Simulation summary

1. BiAlO3 in Pna21: r2SCAN unit cell volume (20 atoms) 300.6 Å³
2. Zr2TiO6 in P-3m1: rigid-ion Morse (force field) unit cell volume (9 atoms) 96.20 Å³, volume per atom 10.69 Å³
3. Ga₂AlPAs₂ in Pm: GFN1-xTB (tight binding) unit cell volume 272.8 Å³, number of formula units Z 2, volume per atom 22.73 Å³
4. Hf4NbC4N in Cm: r2SCAN unit cell volume (20 atoms) 241.2 Å³
5. LaNi in Cmcm: rVV10 unit cell volume (8 atoms) 187.8 Å³
6. BaTbMn2O5 in P4/nmm: r²SCAN+U unit cell volume (18 atoms) 236.3 Å³
7. hexagonal Ge₂Sb₂Te₅: HSE06+D3 unit cell volume (Z = 1) 253.1 Å³
8. Rb₂InAlAs₄ in P4₂/m: r²SCAN+rVV10 unit cell volume 465.3 Å³, number of formula units Z 2, volume per atom 29.08 Å³